We ran r2SCAN meta-GGA on Ac2H4Se (R-3m) and found that its band centre from the valence band top (filled shells, Se 4p) is -1.40 eV. We ran r²SCAN+U on rhombohedral KPuBr6 (R-3) and found that its band centre from the valence band top (filled shells, Br 4p) is -1.15 eV. When CsZn2ScBr8 (R-3) is calculated with r²SCAN+rVV10, the band centre from the valence band top (filled shells, Br 4p) is -1.85 eV. When CsHo2Ag3Te5 (Cmcm) is calculated with r²SCAN+rVV10, the band centre from the valence band top (filled shells, Te 5s) is -11.22 eV, the electrons per atom (filled shells, Te 5p) is 4.8 and the band centre from the valence band top (filled shells, Te 5p) is -2.60 eV. We ran r²SCAN+rVV10 on orthorhombic Ba5In2As6 (Pbam) and found that its band centre from the valence band top (filled shells, As 4s) is -9.95 eV, its electrons per atom (filled shells, As 4p) is 4.4 and its band centre from the valence band top (filled shells, As 4p) is -1.81 eV. When orthorhombic K2LiInAs2 (Cmce) is calculated with r²SCAN+rVV10, the band centre from the valence band top (filled shells, As 4s) is -9.80 eV, the electrons per atom (filled shells, As 4p) is 4.3 and the band centre from the valence band top (filled shells, As 4p) is -1.57 eV. We ran r²SCAN+rVV10 on orthorhombic tin ditelluride (SnTe2) (Ibam) and found that its band centre from the valence band top (filled shells, Te 5p) is -1.91 eV. We ran r²SCAN+rVV10 on monoclinic Tl2Ho2USe6 (C2/m) and found that its band centre from the valence band top (filled shells, U 5f) is -0.58 eV, its electrons per atom (filled shells, Se 4p) is 4.5 and its band centre from the valence band top (filled shells, Se 4p) is -2.39 eV. When K2ThSnS4 (P2/m) is calculated with r²SCAN+rVV10, the band centre from the valence band top (filled shells, Sn 5s) is -5.03 eV, the electrons per atom (filled shells, Sn 5p) is 1.6, the electrons per atom (filled shells, S 3p) is 4.8 and the band centre from the valence band top (filled shells, S 3p) is -2.58 eV. When As2TeSeI2 (Pm) is calculated with r²SCAN+rVV10, the band centre from the valence band top (filled shells, Te 5p) is -2.39 eV, the electrons per atom (filled shells, Se 4p) is 4.2, the band centre from the valence band top (filled shells, Se 4p) is -2.75 eV, the electrons per atom (filled shells, I 5p) is 5.2 and the band centre from the valence band top (filled shells, I 5p) is -2.02 eV. When orthorhombic Ag3UCl8 (C222) is calculated with r²SCAN+U, the band centre from the valence band top (filled shells, Cl 3p) is -2.61 eV. When tetragonal BiAl2Se4 (P4/nnc) is calculated with r²SCAN+rVV10, the band centre from the valence band top (filled shells, Se 4p) is -2.04 eV. We ran r²SCAN+rVV10 on CsLiTlCl3 (P21/m) and found that its band centre from the valence band top (filled shells, Cl 3p) is -1.74 eV. When monoclinic Ca2GeAs2 (P2_1/c) is calculated with r2SCAN meta-GGA, the band centre from the valence band top (filled shells, As 4p) is -2.03 eV. We ran r²SCAN+rVV10 on orthorhombic ordered Cs0.5Na0.5TlCl2 (Imma) and found that its band centre from the valence band top (filled shells, Cl 3p) is -1.93 eV.